First-principles data

ReSnTeS2Se (Cm) by HISS → calculated bandgap energy 0.00 eV